r2SCAN gives WTaK₂O₆ (I4/mmm, tetragonal) a unit-cell volume of 495.6 Å³ and a number of atoms in the cell of 40. r2SCAN+rVV10 gives C₆H₄CoN₄O₂ (P2₁2₁2₁, orthorhombic) a volume of the conventional unit cell (Z = 4) of 728.3 Å³. optPBE-vdW gives Hg₂AgBSe₄ (I4̄, tetragonal) a cell volume of 406.0 Å³ and a number of formula units Z of 2. MS-B86bl predicts that Pd₅MgTe (P4/mmm, tetragonal) has a conventional cell volume of 117.5 Å³ and a number of atoms in the cell of 7. r2SCAN predicts that barium gallate (P2₁, monoclinic) has a cell volume (28 atoms) of 442.1 Å³. PBEsol predicts that B1 lithium chloride has a unit cell volume (Z = 4) of 129.8 Å³ and a volume per atom of 16.23 Å³. SevenNet-l3i5 (machine-learned potential) predicts that AgP₃O₆ (P2/m, monoclinic) has a unit-cell volume (Z = 1) of 151.1 Å³. PBE predicts that IrGaSi (F-43m) has a unit cell volume (Z = 4) of 198.4 Å³. PBEsol gives La₄Mg₄N₄S₃O (Cm, monoclinic) a conventional cell volume (Z = 2) of 596.5 Å³. HSE06 predicts that KRbLiSb (F4̄3m, cubic) has a unit cell volume of 597.8 Å³ and a number of formula units Z of 4. rev-vdW-DF2 predicts that Ru₂CaSrSi₂ (P4mm, tetragonal) has a cell volume of 127.6 Å³, a number of atoms in the cell of 6 and a volume per atom of 21.26 Å³. rigid-ion Morse (force field) gives zirconium germanate (C2/m, monoclinic) (remark: doubtful: it relaxed to a cell whose proportions differ from the given one's by over 8%) a cell volume V (24 atoms) of 304.9 Å³. PBEsol predicts that VRb₃CO₈ (Cm, monoclinic) has a cell volume V (Z = 2) of 425.4 Å³ and a volume per atom of 16.36 Å³. vdW-DF-C09 gives Hf₂S₃Te (P3m1, trigonal) a unit cell volume (6 atoms) of 140.7 Å³ and a volume per atom of 23.45 Å³. PET-OMat-S (machine-learned potential) predicts that CuMg₂ (Fddd, orthorhombic) has a unit cell volume (48 atoms) of 865.0 Å³. PBE+D3(BJ) predicts that PtTaSe₄ (P2/m, monoclinic) has a volume of the conventional unit cell of 130.4 Å³ and a number of atoms in the cell of 6.